formula & space group & functional & result \\
\hline
orthorhombic Ni2Pr7Si5 & Pnma & DFT (r2SCAN) & formation energy relative to the convex hull 0.0 meV atom⁻¹; electronic density of states at the Fermi level N(EF) 0.65 per eV per atom; unrenormalised electronic heat capacity coefficient 21.3 mJ/(mol K²); ρ 6.00 g/cm³; net magnetisation without the 4f contribution 1.24 μB per formula unit \\
HfRuZn11 & C2/m & DFT (r2SCAN) & formation energy relative to the convex hull 72 meV atom⁻¹; cohesive energy Ec 2.34 eV atom⁻¹; electronic density of states at the Fermi level N(EF) 0.37 per eV per atom; unrenormalised electronic heat capacity coefficient 11.2 mJ/(mol K²); ρ 8.73 g/cm³; formation energy with SOC -0.116 eV atom⁻¹ \\
monoclinic SnAu11Ba & C2/m & DFT (r2SCAN) & formation energy relative to the convex hull 33 meV atom⁻¹; cohesive energy Ec 3.52 eV atom⁻¹; electronic density of states at the Fermi level N(EF) 0.25 per eV per atom; unrenormalised electronic heat capacity coefficient 7.7 mJ/(mol K²); ρ 15.27 g/cm³; formation energy with SOC -0.211 eV atom⁻¹ \\
monoclinic PtPd4Ni & P2/m & DFT (r2SCAN) & formation energy relative to the convex hull 26 meV atom⁻¹; cohesive energy Ec 4.48 eV atom⁻¹; electronic density of states at the Fermi level N(EF) 1.09 per eV per atom; unrenormalised electronic heat capacity coefficient 15.42 mJ/(mol K²); ρ 13 g/cm³; formation energy with SOC -0.023 eV atom⁻¹ \\